Calculated properties

Q: What does AM05 give for Bi2VAsO8 (space group #82)?
A: The unit-cell volume (Z = 2) is 306.0 Å³.

Task: estimate the PET-MAD-S 1.6 (machine-learned potential) result for Ti2WNbRu4 (space group #47).
Answer: unit cell volume 119.5 Å³, number of formula units Z 1 and volume per atom 14.94 Å³

Task: estimate the r2SCAN result for lead metastannate (space group #12).
Answer: volume of the unit cell (20 atoms) 311.3 Å³

Task: estimate the PBEsol result for HgSiSe (space group #156).
Answer: unit cell volume (3 atoms) 64.12 Å³